Calculated properties

Within r2SCAN+rVV10, K2LiRhCl6 (P-3m1) is found to have a hole effective mass mh* in the (001) plane of 4.2 m₀ and a c-axis hole effective mass of 2.8 m₀. NbIrSe4 (Pmn21) was studied in r2SCAN+rVV10, where its hole effective mass along [100] equals 1.0 m₀, its c-axis hole effective mass equals 1.2 m₀ and its hole effective mass along [010] equals 7.9 m₀.